SrHfF6 (#166) by DFT (LDA) → calculated lowest direct band-gap energy E_dir 6.503 eV
Cu2ZnAl2Se5 (Cm) by optPBE-vdW → calculated lowest direct band-gap energy E_dir 0.346 eV
Sb8Se5STe6 (#8), under uniaxial strain of +3% in the [100] direction by rev-vdW-DF2 → calculated lowest direct band-gap energy E_dir 0.330 eV
Mg2ZnBN3 (#139) by DFT-HSE06 (remark: doubtful) → calculated lowest direct band-gap energy E_dir 1.006 eV